HSE06+D3 run on Bi4P2Se3 in P-3m1, at the lattice parameters of Bi4As2Se3 finished: theoretical band gap = 0.83 eV
HSE06+SOC run on stage-1 RbC8 finished: thermoelectric power of the undoped crystal at 300 K with density-of-states scattering = 6 uV/K, thermoelectric power of the undoped crystal at 600 K with density-of-states scattering = 2 uV/K
r2SCAN+U run on magnesium manganese chromium oxide Mg30MnCrO32 in P4/mmm finished: me* = 31.00 m_e
DFT (r2SCAN) run on T2-MgAl2C2 in P-3m1, (01-12) surface finished: surface formation energy = 1.75 J m-2